{"compound": "tetragonal Sc3Rh2", "space_group": "P4/mmm", "method": "r2SCAN", "ΔE_hull [meV per atom]": 32, "cohesive energy of the solid [eV per atom]": 5.43, "electronic DOS g(E_F) [per eV per atom]": 0.47, "unrenormalized Sommerfeld coefficient γ_0 [mJ/(mol K²)]": 5.55, "D_calc [g/cm³]": 6.21}